Calculations on Sn₂Cd₂MgSe₅ (R3m) with v2-sregTM yield an average DOS within approximately ±0.2 eV of the Fermi level of 0.034 states/eV per atom. With HSE, we obtain for Ba5SiO4Br6 (C2/c) a computed electronic band gap of 5.79 eV. Calculations on Ag₆SrSb₂ (P4/mmm) with r²SCAN yield an optical reflectivity R at 450 nm of 47 %, an optical reflectivity R at 550 nm of 46 %, an optical reflectivity R at 633 nm of 42 % and an optical reflectivity R at 650 nm of 43 %. Calculations on Zr(H₂PO₄)(PO₄)·2H₂O (P2₁) with r2SCAN+rVV10 and r2SCAN (remark: signs depend on the cell's orientation) yield a piezoelectric stress constant (e34) of -0.18 C/m² and a piezoelectric stress constant (e36) of -0.06 C/m². Calculations on Pt₆Ni₆Y (Immm) with r²SCAN yield an absolute local spin moment on Pt including SOC of 0.22 μ_B and a total spin mag. moment incl. SO coupling of 6.11 μB per formula unit. With r²SCAN, we obtain for Mg3CuZn8 (R3m) a partial DOS of Cu 3d states at EF per eV and Cu atom of 0.073 and a partial DOS of Zn 3d states at EF per eV and Zn atom of 0.006. With r2SCAN + spin-orbit coupling, we obtain for GeSe (R-3m) (remark: The undoped crystal's own electrons and holes change the coefficient by 10 μV/K or more up to 10¹⁹ per cm³ at 300 K, up to 10²⁰ at 600 K and up to 10²⁰ at 900 K, and the second set's often at heavier doping and lower temperature too. Those values, of which some even have their sign reversed, hang on the gap, and on giving electrons and holes the same relaxation time. r2SCAN usually makes a gap too narrow. HSE06 gives these bands a gap of 0.23 eV) a relaxation-time-normalized electrical conductivity of the undoped crystal at 300 K of 0.41 ×10¹⁸ per Ω m s, a relaxation-time-normalized electrical conductivity of the undoped crystal at 600 K of 2.8 ×10¹⁸ per Ω m s and a relaxation-time-normalized electrical conductivity of the undoped crystal at 900 K of 6.8 ×10¹⁸ per Ω m s. With r²SCAN, we obtain for RhBi₂NaO₆ (R3) a convex hull distance ΔE_hull of 29 meV/atom, a cohesive energy Ec of 4.03 eV per atom, a D_calc of 7.81 g/cc and a formation energy with SOC of -1.127 eV per atom. Calculations on MoW₂Nb (Immm) with PET-OMat-S (machine-learned potential) yield an arithmetic mean of the Voigt and Reuss shear moduli of 103.7 GPa, a VRH-averaged elastic modulus E of 274.0 GPa, a ν_VRH of 0.321, a polycrystalline longitudinal sound velocity of 5.302 km/s, a vt (polycrystal) of 2.724 km/s and a ΘD (elastic) of 356.6 K. Calculations on Tc₃Ta₂Zr (P4/mmm) with r²SCAN yield a V/N of 16.4 Å^3/atom. Calculations on L21 AlHfCu₂ with r²SCAN yield a D_calc of 9.45 g/cc, a signed distance to the hull of all other phases (positive above) of 14 meV/atom, a cohesive energy Ec of 4.79 eV per atom and a total density of states (TDOS) at EF of 0.28 per eV per atom. With r²SCAN, we obtain for Sn₂GaLa (P4/mmm) a partial DOS of La 5d states at EF per eV and La atom of 0.31, a partial DOS of La 4f states at EF per eV and La atom of 0.13, a partial DOS of Ga 4s states at EF per eV and Ga atom of 0.047, a partial DOS of Ga 4p states at EF per eV and Ga atom of 0.20, a partial DOS of Sn 5s states at EF per eV and Sn atom of 0.044 and a partial DOS of Sn 5p states at EF per eV and Sn atom of 0.31.